Simulation summary

Ru2TaSb (space group I4/mmm) by r2SCAN -> unit cell volume (8 atoms) 127.8 Å³
In2SeS (space group P-6m2, #187) by rev-vdW-DF2 -> volume of the conventional unit cell 227.4 Å³, number of formula units Z 2
Ca2Al3Ga5 (space group Amm2, #38) by optPBE-vdW -> unit cell volume 423.4 Å³, number of formula units Z 2
Mo2CrB2 (space group Immm) by r2SCAN -> unit cell volume 105.2 Å³, number of atoms in the cell 10, volume per atom 10.52 Å³